Ta3MoO6 (R3) by PBEsol+DMFT → Sommerfeld coefficient γ 14.10 mJ/(mol K²)
Fe₂CuPdTe₈ (C2/m, no. 12) by PBEsol+DMFT → Sommerfeld coefficient γ 34.97 mJ/(mol K²)
CuFeSb (P4/nmm, no. 129) by PBEsol+DMFT → Sommerfeld coefficient γ 57.87 mJ/(mol K²)
GdCo2B2 (I4/mmm), (101) surface, 9.9 Å film by PBEsol+DMFT → Sommerfeld coefficient γ 5.545 mJ/(mol K²)
CaScTiPt₂ (I4̄m2, no. 119) by PBEsol+DMFT → Sommerfeld coefficient γ 13.135 mJ/(mol K²)
ScFe₆Ge₄ (R3̄m, no. 166), (0001) surface plane, film 13.1 angstroms in thickness by PBEsol+DMFT (remark: not the ground state) → Sommerfeld coefficient γ 319.8 mJ/(mol K²)
Gd₄MnFe₃Si₄ (I4̄2m, no. 121) by PBEsol+DMFT → Sommerfeld coefficient γ 61.31 mJ/(mol K²)
Co₃Ag₂Cu (C2/m, no. 12) by PBEsol+DMFT → Sommerfeld coefficient γ 134.10 mJ/(mol K²)
Pt₁₀NiPd (Cm, no. 8) by PBEsol+DMFT → Sommerfeld coefficient γ 62.23 mJ/(mol K²)
Ta₂W₂Ti (P1̄, no. 2) by PBEsol+DMFT → Sommerfeld coefficient γ 13.175 mJ/(mol K²)
cobalt monoboride (CoB) (P6₃/mmc, no. 194) by PBEsol+DMFT → Sommerfeld coefficient γ 1.162 mJ/(mol K²) [experiment: CoB (Pnma): Sommerfeld coefficient 0.66 mJ/(mol K²)]
CoPdNi (Imm2, no. 44), +0.8% biaxial strain parallel to (001) by PBEsol+DMFT → Sommerfeld coefficient γ 101.01 mJ/(mol K²)
CoPt₃ (R3̄m, no. 166) by PBEsol+DMFT → Sommerfeld coefficient γ 65.60 mJ/(mol K²)
Sc2NbZn (P4/mmm) by PBEsol+DMFT → Sommerfeld coefficient γ 9.224 mJ/(mol K²)
TiSSe (P2₁/m, no. 11) by PBEsol+DMFT → Sommerfeld coefficient γ 0.918 mJ/(mol K²)
TaNb₃Ir₈ (P1, no. 1) by PBEsol+DMFT → Sommerfeld coefficient γ 21.08 mJ/(mol K²)
Ti₃Cu₄ (I4/mmm, no. 139), uniaxially strained by +0.5% along [001] by PBEsol+DMFT → Sommerfeld coefficient γ 16.247 mJ/(mol K²)
V₂PSe₂ (R3̄m, no. 166) by PBEsol+DMFT → Sommerfeld coefficient γ 16.060 mJ/(mol K²)
RuPt (P4/mmm, no. 123) by PBEsol+DMFT → Sommerfeld coefficient γ 7.598 mJ/(mol K²)
Co₂NiAl (P4/mmm, no. 123), external pressure of 6 GPa by PBEsol+DMFT → Sommerfeld coefficient γ 46.20 mJ/(mol K²)
CoNi₂Al₂, (10-11) film, ~9 Å thick, indexed on the ordered crystal's axes by PBEsol+DMFT → Sommerfeld coefficient γ 17.915 mJ/(mol K²)
TiTaNiGa₅ (P4/mmm, no. 123), at the lattice parameters of TiTaNiAl₅ by PBEsol+DMFT → Sommerfeld coefficient γ 25.192 mJ/(mol K²)
CoAu₃ (Pm3̄m, no. 221), at the lattice parameters of CoPt₃ by PBEsol+DMFT → Sommerfeld coefficient γ 29.152 mJ/(mol K²)
Sr₂Ni₂As₂N (C2/m, no. 12), uniaxially strained by +1% along [001] by PBEsol+DMFT → Sommerfeld coefficient γ 11.438 mJ/(mol K²)